{"compound": "o-hafnium oxide", "space_group": "Pca2₁", "system": "lanthanum dopant on a hafnium site next to a lanthanum dopant on a hafnium site", "method": "HSE06", "metastable (0/-1) thermodynamic transition level above the valence band edge [eV]": 1.13, "metastable (0/-1) thermodynamic transition level below the conduction band edge [eV]": 4.95, "metastable (-1/-2) thermodynamic transition level above the valence band edge [eV]": 0.90, "metastable (-1/-2) thermodynamic transition level below the conduction band edge [eV]": 5.18}